Within r2SCAN, WSi$_3$C$_4$ (space group P3m1, trigonal) is found to have a density of states within about 0.2 eV of the Fermi level of 0.214 states/eV per atom. Within r2SCAN, NaGeIO$_6$ (space group P312, trigonal) is found to have a density of 4.72 g/cm³, an energy above competing phases of 11 meV/atom and a cohesive energy of 3.71 eV/atom. Cs$_2$ThSe$_3$ (space group C2/m, monoclinic) was studied in r2SCAN+rVV10, where its calculated band gap equals 2.76 eV. Within r2SCAN, HgSb$_2$O$_6$ (space group P$\bar{3}$1m, trigonal) is found to have a density of 7.50 g/cm³, an energy above competing phases of -11 meV/atom and a cohesive energy of 3.79 eV/atom. Within HSE06, the GaAlPSb (11$\bar{2}$0) surface (space group P3m1, trigonal) (12.3 Å thick layer) is found to have a calculated smallest direct gap of 1.393 eV. RbBiS$_2$ (space group R$\bar{3}$m, rhombohedral) was studied in PBEsol (remark: doubtful), where its lattice thermal conductivity along the c axis at 300 K equals 1.491 W/(m K). Within r2SCAN, NbP$_2$ (space group C2/m, monoclinic) is found to have an energy of formation of -0.77 eV/atom. SmSI (space group Pmmn, orthorhombic) was studied in r2SCAN+rVV10, where its density equals 4.79 g/cm³ and its energy above competing phases equals 31 meV/atom. In experiments on SmSI (rhombohedral, R-3m), the density is 5.27 g/cm³ (X-ray density). Within r2SCAN, Sc$_2$Ni$_2$Ge (space group I4/mmm, tetragonal) is found to have a density of 5.53 g/cm³, an energy above competing phases of 382 meV/atom, a cohesive energy of 4.58 eV/atom and a states at Fermi level of 0.69 per eV per atom. Within r2SCAN, from the optical spectrum, WBeB (space group P-6m2) is found to have a plasma energy of the free electrons of 6.68 eV. Within r2SCAN+D3(BJ)-ATM, Zr$_3$CN (space group R3m, rhombohedral) is found to have a resistivity times mean free path, ρλ (along c) of 17.49 10⁻¹⁶ Ω m². The $\mathrm{N_{O}}$ defect (site 6 of 6) in ordered W$_{0.75}$Mo$_{0.25}$O$_3$ (space group P4, tetragonal) (1/24 substitution) was studied in PBEsol, where its calculated widest gap near the Fermi level equals 0.250 eV and its calculated gap between filled and empty levels equals 0.000 eV.